Calculations on MgLa3Ru (space group Pm-3m) with PBEsol yield a cell volume V of 162.3 Å³ and a number of formula units Z of 1.
Calculations on rhombohedral barium metasilicate (space group R-3m) with r²SCAN yield a cell volume V (hexagonal axes) of 532.8 Å³, a number of formula units Z of 9 and a volume per atom of 11.84 Å³.